(NH4)2SrFe(CN)6 in P2_1/c, conduction electrons by r²SCAN + SOC (remark: The electrons are so heavy that they may hop rather than move in bands, which the calculation assumes) -> Seebeck coefficient α for a doping density of 1e+18/cm³ at room temperature -724 μV K⁻¹, Seebeck coefficient α for a doping density of 1e+19/cm³ at room temperature -526 μV K⁻¹, Seebeck coefficient α for a doping density of 1e+20/cm³ at room temperature -327 μV K⁻¹, Seebeck coefficient α for a doping density of 1e+21/cm³ at room temperature -126 μV K⁻¹